Simulation summary

With r2SCAN+rVV10, we obtain for TaNbRu (Fmmm) a cell volume of 409.4 Å³, a number of atoms in the cell of 24 and a volume per atom of 17.06 Å³.
Calculations on NaAgBaFeV2O8 (P3m1) with PET-OMAD-S (machine-learned potential) yield a cell volume (Z = 1) of 177.3 Å³.
Calculations on Sr₂Au₆Si₃ (R-3c) with r²SCAN yield a cell volume (hexagonal axes) of 1301 Å³ and a number of atoms in the cell of 66.
Calculations on MgCu₂SiO₄ (P-3m1) with GGA-PBE yield a cell volume of 87.87 Å³ and a number of atoms in the cell of 8.
With LDA, we obtain for zinc-blende GaP (F-43m) a cell volume (8 atoms) of 157.7 Å³.
With r2SCAN+rVV10, we obtain for ZnBe₃MnS₅ (P3m1) a cell volume of 330.2 Å³ and a number of formula units Z of 2.
Calculations on BaW₄O₁₂ (Im-3m) with r²SCAN yield a cell volume (Z = 2) of 460.7 Å³ and a volume per atom of 13.55 Å³.
With r²SCAN, we obtain for ZrTa8Ni18 (I4/mmm) a cell volume (Z = 2) of 704.2 Å³.
Calculations on Zn2InAl3O8 (R-3m) with GGA-PBEsol yield a cell volume (hexagonal axes, 42 atoms) of 430.5 Å³ and a volume per atom of 10.25 Å³.
With SevenNet-l3i5 (machine-learned potential), we obtain for Na₃As (P6₃/mmc) a cell volume of 203.5 Å³, a number of atoms in the cell of 8 and a volume per atom of 25.44 Å³.
With rigid-ion Morse (force field), we obtain for Ti₃SnO₈ (Immm) a cell volume of 260.2 Å³, a number of formula units Z of 2 and a volume per atom of 10.84 Å³.
With r²SCAN, we obtain for Cu₃VSeS₃ (R3m) a cell volume (hexagonal axes, 24 atoms) of 479.5 Å³ and a volume per atom of 19.98 Å³.
With GGA-PBEsol, we obtain for LaAu2InO4 (C2/m) a cell volume (16 atoms) of 270.3 Å³.
With r²SCAN, we obtain for LaNi₂B₂ (C2/c) a cell volume of 262.4 Å³ and a number of atoms in the cell of 20.
With GGA-PBEsol, we obtain for TaMnB4 (R3m) a cell volume (hexagonal axes) of 156.0 Å³ and a number of atoms in the cell of 18.
Calculations on RbTlF4 (P4/mbm) with LDA yield a cell volume (12 atoms) of 214.7 Å³.
Calculations on ordered Al₁.₅In₀.₅O₃ (R3) with SevenNet-l3i5 (machine-learned potential) yield a cell volume (hexagonal axes, 30 atoms) of 292.0 Å³.
With r2SCAN+rVV10, we obtain for BaCu₂SnSe₄ (P3₁21) a cell volume of 627.6 Å³ and a number of formula units Z of 3.
Calculations on Al₃GaO₆ (Cm) with revPBE+D3 yield a cell volume of 195.1 Å³ and a number of formula units Z of 2.
With r²SCAN, we obtain for filled skutterudite CeRu₄Sb₁₂ a cell volume (Z = 2) of 811.6 Å³.
With AM05, we obtain for V₂WB₆ (R-3m) a cell volume (hexagonal axes) of 216.3 Å³ and a number of atoms in the cell of 27.
Calculations on Na₂GeP₂ (Ibam) with r2SCAN+rVV10 yield a cell volume (Z = 4) of 454.8 Å³.
Calculations on UCo2 (Fd-3m) with SevenNet-0 (machine-learned potential) yield a cell volume of 331.0 Å³ and a number of atoms in the cell of 24.
With r2SCAN+D3(BJ), we obtain for chalcopyrite AgAlTe₂ a cell volume (16 atoms) of 481.6 Å³ and a volume per atom of 30.10 Å³.
With r²SCAN, we obtain for Y₃Pd₄ (R-3) a cell volume (hexagonal axes) of 864.4 Å³, a number of formula units Z of 6 and a volume per atom of 20.58 Å³.
Calculations on LiCrVS3 (Fddd) with r²SCAN yield a cell volume (Z = 16) of 1517 Å³.
Calculations on MnBe₃ (P-4m2) with r²SCAN yield a cell volume (Z = 3) of 106.9 Å³.
Calculations on Pr₃Ta₂N₆ (I4/mmm) with r²SCAN yield a cell volume of 328.0 Å³ and a number of atoms in the cell of 22.
Calculations on AlB2-type MnB₂ with rev-vdW-DF2 yield a cell volume (3 atoms) of 22.77 Å³.
Calculations on Nb₆IrAu (Pm-3) with PET-OMat-S (machine-learned potential) yield a cell volume (8 atoms) of 141.6 Å³.
Calculations on BaBe₂P₂ (I4/mmm) with SCAN yield a cell volume (10 atoms) of 180.0 Å³ and a volume per atom of 18.00 Å³.
Calculations on CoPdO₄ (Imm2) with r2SCAN+U yield a cell volume (24 atoms) of 238.8 Å³ and a volume per atom of 9.950 Å³.